First-principles data

At the r²SCAN+rVV10 level, monoclinic BaTe2 (barium ditelluride) (C2/m) shows a cell volume V (6 atoms) of 232.6 Å³ and a volume per atom of 38.76 Å³.

According to r²SCAN, trigonal Si2Sb3AsO14 (P3) has a conventional cell volume (20 atoms) of 283.2 Å³.

At the LDA level, NbTiSi4 (C2/m) shows a unit cell volume of 338.4 Å³ and a number of atoms in the cell of 24.

According to r²SCAN, monoclinic La4PdPt3Si4 (C2) has a unit-cell volume of 534.3 Å³ and a number of formula units Z of 2.